La₄Au (space group No. 139) was studied in r2SCAN, where its log moment slope with log volume equals 0.96 and its hydrostatic bulk modulus equals 36.8 GPa.

Ni₂InS₃ (space group No. 7) was studied in r2SCAN, where its log moment slope with log volume equals 1.22 and its hydrostatic bulk modulus equals 67.6 GPa.

Sc₃Zr₃MnTe₂ (space group No. 189) was studied in r2SCAN, where its log moment slope with log volume equals 1.48 and its hydrostatic bulk modulus equals 71.8 GPa.

Within r2SCAN, Y₂TaCo₂ (space group No. 71) is found to have a log moment slope with log volume of 6.97 and a hydrostatic bulk modulus of 96.6 GPa.

Within r2SCAN+U, YbVO3 (space group P-1) is found to have a log moment slope with log volume of 0.22 and a hydrostatic bulk modulus of 197 GPa.

Y₂FeIn (space group No. 123) was studied in r2SCAN, where its log moment slope with log volume equals 0.66 and its hydrostatic bulk modulus equals 64.0 GPa.

Within r2SCAN, La2MnIr4As3 (space group P-4m2) is found to have a log moment slope with log volume of 0.77 and a hydrostatic bulk modulus of 161 GPa.

Y2FeZn (space group P4/mmm) was studied in r2SCAN, where its log moment slope with log volume equals 0.92 and its hydrostatic bulk modulus equals 62.6 GPa.

Within r2SCAN, YCo5 (space group P6/mmm) is found to have a log moment slope with log volume of 0.55 and a hydrostatic bulk modulus of 147 GPa.

Within r2SCAN, Ag₃MnCr₈S₁₆ (space group No. 160) is found to have a log moment slope with log volume of 0.54 and a hydrostatic bulk modulus of 87.6 GPa.

Within r2SCAN, monoclinic barium iridium trioxide (space group No. 12) is found to have a log moment slope with log volume of 1.46 and a hydrostatic bulk modulus of 118 GPa.

LaHfCo6B4 (space group Pmmm) was studied in r2SCAN, where its log moment slope with log volume equals 2.92 and its hydrostatic bulk modulus equals 216 GPa.

ZrCoRhSn (space group No. 216) was studied in r2SCAN, where its log moment slope with log volume equals 0.46 and its hydrostatic bulk modulus equals 168 GPa.

MnNi4 (space group I4/m) was studied in r2SCAN, where its log moment slope with log volume equals 0.57 and its hydrostatic bulk modulus equals 188 GPa.

Within r2SCAN, Ti₃NbMn₂ (space group No. 123) is found to have a log moment slope with log volume of 7.64 and a hydrostatic bulk modulus of 124 GPa.

Zr₂VAuN (space group No. 123) was studied in r2SCAN, where its log moment slope with log volume equals 1.06 and its hydrostatic bulk modulus equals 174 GPa.

Within r2SCAN, Co₂ZnSi (space group No. 123) is found to have a log moment slope with log volume of 3.32 and a hydrostatic bulk modulus of 192 GPa.

Within r2SCAN, La9AlSn2 (space group P4/mmm) is found to have a log moment slope with log volume of 10.1 and a hydrostatic bulk modulus of 42.0 GPa.

Within r2SCAN, CeZnSn (space group No. 194) is found to have a log moment slope with log volume of 0.23 and a hydrostatic bulk modulus of 60.1 GPa.

Nb3VIr4 (space group P2/m) was studied in r2SCAN, where its log moment slope with log volume equals 4.12 and its hydrostatic bulk modulus equals 269 GPa.

Within r2SCAN, Ti2FeNiIr2In2 (space group P-4m2) is found to have a log moment slope with log volume of 1.75 and a hydrostatic bulk modulus of 182 GPa.

Ti₅MoZn₄ (space group No. 123) was studied in r2SCAN, where its log moment slope with log volume equals 3.13 and its hydrostatic bulk modulus equals 123 GPa.

Ca2MnVO6 (space group P-1) was studied in r2SCAN+U, where its log moment slope with log volume equals 0.32 and its hydrostatic bulk modulus equals 161 GPa.

Ag6BiF12 (space group P-1) was studied in r2SCAN, where its log moment slope with log volume equals -0.16 and its hydrostatic bulk modulus equals 50.4 GPa.

Within r2SCAN, Mn2CoSb (space group Imm2) is found to have a log moment slope with log volume of 0.83.

Within r2SCAN, Fe₅Co₃ (space group No. 229) is found to have a log moment slope with log volume of 0.41 and a hydrostatic bulk modulus of 200 GPa.

Sc₄NiRu₂Sn (space group No. 166) was studied in r2SCAN, where its log moment slope with log volume equals 3.87 and its hydrostatic bulk modulus equals 122 GPa.

Ti₃VC₃ (space group No. 63) was studied in r2SCAN, where its log moment slope with log volume equals 3.26 and its hydrostatic bulk modulus equals 213 GPa.

La₂Pt₃Al₉ (space group No. 15) was studied in r2SCAN, where its log moment slope with log volume equals 3.50 and its hydrostatic bulk modulus equals 115 GPa.

YTaFe₄ (space group No. 216) was studied in r2SCAN, where its log moment slope with log volume equals 1.11 and its hydrostatic bulk modulus equals 130 GPa.

ZrFe₄Ni (space group No. 216) was studied in r2SCAN, where its log moment slope with log volume equals 0.79 and its hydrostatic bulk modulus equals 162 GPa.

La₁₈Co₂₈In₃ (space group No. 139) was studied in r2SCAN, where its log moment slope with log volume equals 0.74 and its hydrostatic bulk modulus equals 71.2 GPa.